DFT results

Task: estimate the PBEsol+DMFT result for Zr2Co2Sn(110) [Cmmm, #65] (3.7-Å-thick slab).
Answer: linear specific heat coefficient γ 15.615 mJ/(mol K²)

Q: What does PBEsol+DMFT give for a film with its surfaces parallel to the (001) planes of ScTiSi (roughly 7 angstroms thick, using the ordered phase's crystallographic axes, outermost scandium atoms replaced by zirconium)?
A: The linear specific heat coefficient γ is 6.984 mJ/(mol K²).

Task: estimate the PBEsol+DMFT result for Mg2NiAg [P4/mmm, #123].
Answer: linear specific heat coefficient γ 4.888 mJ/(mol K²)

Q: What does PBEsol+DMFT give for TiZrCN [R3m, #160]?
A: The linear specific heat coefficient γ is 3.168 mJ/(mol K²).

Q: What does PBEsol+DMFT give for Co2NiSi2 [R3m, #160]?
A: The linear specific heat coefficient γ is 7.285 mJ/(mol K²).

Task: estimate the PBEsol+DMFT result for Hf3Mn2Fe [P4/mmm, #123].
Answer: linear specific heat coefficient γ 19.932 mJ/(mol K²)

Q: What does PBEsol+DMFT give for MnMo7 [P4/mmm, #123] (biaxial ε∥ = +1.6%, (100) plane)?
A: The linear specific heat coefficient γ is 31.752 mJ/(mol K²).

Task: estimate the PBEsol+DMFT result for FeZn2Al6 [P-62m] (-0.5% biaxial strain in the (0001) plane).
Answer: linear specific heat coefficient γ 11.880 mJ/(mol K²)

Task: estimate the PBEsol+DMFT result for ZrNi2As2 [I4/mmm, #139].
Answer: linear specific heat coefficient γ 6.245 mJ/(mol K²)

Q: What does PBEsol+DMFT give for MnP-type vanadium monosulfide(110) (VS) (4.1-Å-thick slab)?
A: The linear specific heat coefficient γ is 5.130 mJ/(mol K²).

Task: estimate the PBEsol+DMFT result for Sc6RhP2 [P-62m, #189].
Answer: linear specific heat coefficient γ 35.541 mJ/(mol K²)

Q: What does PBEsol+DMFT give for LaRhIn2 [Cmcm]?
A: The linear specific heat coefficient γ is 4.356 mJ/(mol K²).

Q: What does PBEsol+DMFT give for HfWVN3 [Imm2, #44]?
A: The linear specific heat coefficient γ is 8.532 mJ/(mol K²).

Task: estimate the PBEsol+DMFT result for SnV2S5Te [P3m1] (+1.5% biaxial strain in the (0001) plane, other dimensions held).
Answer: linear specific heat coefficient γ 47.673 mJ/(mol K²)

Task: estimate the PBEsol+DMFT result for Ta6FeAlGa [P-6].
Answer: linear specific heat coefficient γ 12.672 mJ/(mol K²)

Q: What does PBEsol+DMFT give for FeIr2Rh [I-4m2] (at 2 GPa)?
A: The linear specific heat coefficient γ is 36.888 mJ/(mol K²).

Task: estimate the PBEsol+DMFT result for FeCo2Rh [Pmm2, #25] (remark: not the ground state).
Answer: linear specific heat coefficient γ 45.48 mJ/(mol K²)

Q: What does PBEsol+DMFT give for the (100) surface of DyFe4Si2 [P42/mnm] (7.0 Å film)?
A: The linear specific heat coefficient γ is 125.65 mJ/(mol K²).

Task: estimate the PBEsol+DMFT result for Sc2Ru6B [Fm-3m, #225].
Answer: linear specific heat coefficient γ 34.470 mJ/(mol K²)

Q: What does PBEsol+DMFT give for CsCoS2 [Immm, #71] (-3.6% [001] uniaxial strain)?
A: The linear specific heat coefficient γ is 20.576 mJ/(mol K²).

Task: estimate the PBEsol+DMFT result for TiP-type molybdenum monocarbide (MoC) (under 4 GPa).
Answer: linear specific heat coefficient γ 1.504 mJ/(mol K²)
As measured, MoC (phase not stated) at ambient pressure has a Sommerfeld coefficient of 4.4 mJ/(mol K²) (nearly stoichiometric, composition closest to 1:1).

Q: What does PBEsol+DMFT give for TiNi2Si6 [P-3m1, #164] (biaxial ε∥ = -3%, (0001) plane)?
A: The linear specific heat coefficient γ is 9.288 mJ/(mol K²).

Task: estimate the PBEsol+DMFT result for FeCo4In5 [P4/mmm, #123] (+1.6% [110] uniaxial strain).
Answer: linear specific heat coefficient γ 48.57 mJ/(mol K²)

Task: estimate the PBEsol+DMFT result for FeIr5 [Cmmm, #65].
Answer: linear specific heat coefficient γ 24.066 mJ/(mol K²)